First-principles data

crystal; space group; system; theory; result
tetragonal intermetallic Ti2Pt2Au; P4/mbm; -; r²SCAN; bulk modulus B 185 GPa
monoclinic strontium aluminum phosphide Sr3Al2P4; C2/c; -; r2SCAN+rVV10; bulk modulus B 57 GPa
(112) tetragonal lanthanum platinum copper germanide LaPtCuGe2 surface; P4/nmm; -; r²SCAN; electron work function 4.0 eV
triclinic AgF12P2; P-1; -; r2SCAN+rVV10; "elastic stiffness C45 -5.2 GPa; elastic stiffness C46 -1.1 GPa; elastic stiffness C56 -1.2 GPa"
B2 LuIr; Pm-3m; -; r²SCAN; "rigidity modulus 51.4 GPa; tensile modulus 139 GPa; Poisson ratio 0.35; crystal density 16.4 g/cm^3; B 160 GPa; universal anisotropy index A^U 1.3"
MgCu5In2; P4/mmm; -; r²SCAN; "L* value 77; color coordinate a* -4; CIE b* -8; C*_ab 9"
trigonal ClO8ScTc2; P-3m1; -; r²SCAN; "effective mass of electrons in the (001) plane 0.88 mₑ; electron effective mass m_e* along the c direction 3.4 mₑ"
tetragonal intermetallic Nb2Cu; P4/nmm; -; r²SCAN; "mean Bader charge on niobium atoms 0.27 e; mean Bader charge on copper atoms -0.54 e"
tetragonal intermetallic Ta5W4Mn; P4/mmm; -; r²SCAN; "unscreened plasma energy of the conduction electrons 6.67 eV; lowest principal unscreened plasma frequency 5.69 eV; first (lowest) plasmon energy 23.90 eV; plasmonic figure of merit −ε′/ε″ at 633 nm 0.07; solar absorptance of an opaque sample 36 %; luminous transmittance T_lum for a 10 nm thin film 24 %"
trigonal scandium indium aluminum nitride Sc2In3AlN6; P31m; substitutional Si on the N site (Si(N)) (next to 3 In and 1 Sc), 1 in 18; r²SCAN; "a 6.068 angstrom; c-axis length 5.550 angstrom; mean dopant-site bond length (CN = 4) 2.475 angstrom; ΔV/V (per-atom volumes) 3.399 %"
tetragonal intermetallic SrSc2In2; P4/mbm; -; r²SCAN; theoretical band gap E_g 0.0 eV
tetragonal AgIn3P2Te2; P-4m2; Te-on-P antisite (Te(P)), in the growth that favours it most; r2SCAN+rVV10 with HSE06 band edges; "formation energy (charge +1, Fermi level at VBM) -0.06 eV; formation energy (charge 0, Fermi level at VBM) 0.66 eV"
hexagonal ZrNi3 (10-11) deposited on CsCl-type HoRh (110); -; -; r2SCAN+rVV10; "ideal work of separation 3.61 J m⁻²; closest atomic contact across the interface 2.46 angstrom; CPD 0.648 eV"
(0001) hexagonal gold gallium antimonide Au2Ga2Sb surface; P6_3/mmc; 12.8 Å film; r²SCAN; surface energy per unit area 0.7 J m⁻²
orthorhombic La3P2Se; Immm; on the lattice of La3P2S; PBEsol; lowest zone-center optical phonon frequency (negative if imaginary) 90.72 cm⁻¹
tetragonal ZnF2 (100)/chalcopyrite CuBS2 (103); -; -; r2SCAN+rVV10 with HSE06 band edges; "VBM of ZnF2 relative to CuBS2 -4.19 eV; CBM of ZnF2 relative to CuBS2 -0.771 eV"